With r²SCAN with the gap of HSE06, with independent particles, we obtain for Li3Cd2SiAs (space group P-4m2) (gap: HSE06, wavelength: 365, period: 100, width: 30, height: 150) a film n at 365 nm of 3.53 and a film extinction coefficient at 365 nm of 2.32. With PBEsol, with independent particles, we obtain for AlZn7Pr2 (space group P-4m2) (gap: HSE06, wavelength: 365, period: 100, width: 30, height: 150) a film n at 365 nm of 2.70 and a film extinction coefficient at 365 nm of 2.94.